| formula | symmetry | case | functional | result |
|---|---|---|---|---|
| Ca$_5$CoO$_6$ | C2/m | at 300 K | r²SCAN+U | 50% thermal conductivity accumulation frequency 67 1/cm; 90% thermal conductivity accumulation frequency 325 1/cm |
| Ge$_2$TaNb$_3$Te$_8$ | P1 | - | r²SCAN+rVV10 | net magnetization 0.00 μB/atom |
| bismuth tetroxide | Pmc2$_1$ | - | r²SCAN | number of electrons in occupied 6s states per Bi atom 1.4; centroid of the occupied Bi 6s PDOS (E$_{VBM}$ = 0) -8.75 eV; number of electrons in occupied 6p states per Bi atom 1.2; centroid of the occupied Bi 6p PDOS (E$_{VBM}$ = 0) -3.85 eV; number of electrons in occupied 2p states per O atom 4.9; centroid of the occupied O 2p PDOS (E$_{VBM}$ = 0) -2.45 eV |
| MgZnSe$_2$ | I$\bar{4}$2d | - | HSE06 | calculated bandgap 2.97 eV |